{"formula": "Rb3NaO2", "sg": "Ibam", "xc": "GGA-PBE", "total magnetic moment [μB/formula unit]": 0.00}
{"formula": "Zn2Ru2O5", "sg": "P1", "xc": "r²SCAN", "remark": "the magnetic order is undecided", "total magnetic moment [μB per formula unit]": 0.08}
{"formula": "ZrIrSi", "sg": "Pnma", "xc": "r²SCAN", "magnetic moment [μB per formula unit]": 0.00}
{"formula": "KHf3Te6", "sg": "C2/m", "xc": "r²SCAN", "magnetic moment per formula unit [μB]": 0.00}
{"formula": "CuVP2S6", "sg": "C2", "xc": "rev-vdW-DF2", "remark": "another spin order may be lower", "net magnetic moment [μB per formula unit]": 2.0}
{"formula": "GaF (gallium monofluoride)", "sg": "P4/nmm", "xc": "r2SCAN+U", "total magnetic moment per formula unit [μB]": 0.00}
{"formula": "Ni3Cu3Te", "sg": "Amm2", "xc": "r²SCAN", "remark": "the magnetic order is undecided", "total spin moment [μB/formula unit]": 0.57}
{"formula": "Ta2NbNi3B3", "sg": "Amm2", "xc": "GGA-PBE", "magnetic moment per formula unit [μB]": 0.00}
{"formula": "Au2RuO3", "sg": "P-31m", "xc": "r²SCAN", "total magnetic moment per formula unit [μB]": 0.00}
{"formula": "LiLu5Ti2O12", "sg": "Cc", "xc": "r2SCANh", "magnetic moment [μB/formula unit]": 0.00}
{"formula": "MgAg2Sn", "sg": "Pmma", "xc": "GGA-PBE", "magnetic moment per formula unit [μB]": 0.00}
{"formula": "Cs2AlH3", "sg": "P63mc", "xc": "r²SCAN", "magnetic moment [μB per formula unit]": 0.00}
{"formula": "CaGe", "sg": "I41/amd", "xc": "r²SCAN", "total magnetic moment per formula unit [μ_B]": 0.00}
{"formula": "beta-iron monoboride", "xc": "r²SCAN", "remark": "in its own antiferromagnetic order", "total moment μ_tot [μB per formula unit]": 0.00}
{"formula": "CrAl", "sg": "Fd-3m", "xc": "r²SCAN", "total spin moment [μB/formula unit]": 0.00}
{"formula": "NaCrHfO4", "sg": "Imma", "xc": "r2SCAN+U", "magnetic moment per formula unit [μB]": 0.00}
{"formula": "Y3MnAl3Sn2", "sg": "P-62m", "xc": "r²SCAN", "remark": "another spin order may be lower", "total magnetic moment per formula unit [μB]": 2.89}
{"formula": "ScTaNi2Al2", "sg": "Cmc21", "xc": "r²SCAN", "magnetic moment per formula unit [μB]": 0.00}
{"formula": "ThScAs", "sg": "I4/mmm", "xc": "r²SCAN", "total magnetic moment per formula unit [μB]": 0.00}
{"formula": "HoIr", "sg": "Pm-3m", "xc": "HSE06+D3", "remark": "in its own antiferromagnetic order; 4f moments left out", "magnetic moment [μB per formula unit]": 0.00}
{"formula": "Ca2CeWS6", "sg": "P4/mmm", "xc": "GGA-PBEsol", "remark": "doubtful; another spin order may be lower", "magnetic moment [μB/formula unit]": 0.95}
{"formula": "Sr2Mn3As2O2", "sg": "I4/mmm", "xc": "GGA-PBEsol", "remark": "other calculations of this phase find no net moment", "total magnetic moment per formula unit [μB]": 7.10}
{"formula": "CsTh5Rh16Ge10As4", "sg": "P4/mmm", "xc": "r²SCAN", "net magnetic moment [μB per formula unit]": 0.00}
{"formula": "Ca3C3S", "sg": "Aem2", "xc": "BEEF-vdW", "total magnetic moment per formula unit [μ_B]": 0.00}